Task: estimate the SevenNet-l3i5 (machine-learned potential) result for CaAgF4 (space group I4/mcm).
Answer: unit cell volume 345.8 Å³ and number of formula units Z 4

Task: estimate the r2SCAN meta-GGA result for BeCuSn$_{2}$As$_{4}$ (space group I$\bar{4}$2m, no. 121).
Answer: unit cell volume (16 atoms) 368.6 Å³ and volume per atom 23.04 Å³

Task: estimate the vdW-DF-cx result for Cd2SeO (space group P-4m2).
Answer: cell volume (Z = 1) 84.52 Å³ and volume per atom 21.13 Å³

Q: What does MACE-MPA-0 (machine-learned potential) give for CdMnSe$_{2}$ (space group R$\bar{3}$m, no. 166)?
A: The unit cell volume (hexagonal axes) is 266.3 Å³, the number of atoms in the cell is 12 and the volume per atom is 22.19 Å³.

Task: estimate the MACE-MPA-0 (machine-learned potential) result for Pb$_{3}$STe$_{2}$ (space group I4/mmm, no. 139).
Answer: volume of the unit cell 393.5 Å³ and number of atoms in the cell 12

Q: What does r²SCAN+rVV10 give for zinc-blende AlP (space group F$\bar{4}$3m, no. 216)?
A: The cell volume (8 atoms) is 163.4 Å³ and the volume per atom is 20.42 Å³.

Task: estimate the DFT (PBEsol) result for HfZr$_{2}$Rh$_{3}$ (space group P$\bar{3}$m1, no. 164).
Answer: volume of the unit cell (6 atoms) 102.7 Å³

Task: estimate the MACE-MPA-0 (machine-learned potential) result for PbGeAs$_{2}$ (space group I$\bar{4}$2d, no. 122).
Answer: unit cell volume 445.0 Å³ and number of formula units Z 4

Q: What does DFT-LDA give for Ti$_{5}$Pd (space group P4/mmm, no. 123)?
A: The cell volume is 93.32 Å³ and the number of formula units Z is 1.

Q: What does r²SCAN+D3(BJ) give for SiBiSe$_{3}$ (space group P$\bar{3}$1m, no. 162)?
A: The unit-cell volume is 274.7 Å³ and the number of formula units Z is 2.

Q: What does r2SCAN meta-GGA give for GeH$_{4}$ (space group Cmcm, no. 63)?
A: The unit cell volume (Z = 4) is 176.3 Å³ and the volume per atom is 8.814 Å³.

Q: What does r²SCAN+U give for CoIBr (space group Cc, no. 9)?
A: The cell volume (Z = 4) is 422.3 Å³.

Task: estimate the DFT (PBEsol) result for V$_{2}$AlFe$_{5}$ (space group C222, no. 21) (remark: doubtful).
Answer: conventional cell volume (16 atoms) 183.9 Å³

Task: estimate the PET-OMat-S (machine-learned potential) result for cubic RuTe$_{2}$.
Answer: volume of the conventional unit cell (Z = 4) 268.8 Å³

Q: What does r2SCAN meta-GGA give for Ti$_{6}$Hg$_{7}$N$_{3}$ (space group R$\bar{3}$m, no. 166)?
A: The unit cell volume (hexagonal axes) is 805.0 Å³ and the number of formula units Z is 3.

Q: What does SevenNet-l3i5 (machine-learned potential) give for Ba$_{2}$ZrPbO$_{6}$ (space group P4/mmm, no. 123)?
A: The volume of the unit cell is 159.1 Å³, the number of atoms in the cell is 10 and the volume per atom is 15.91 Å³.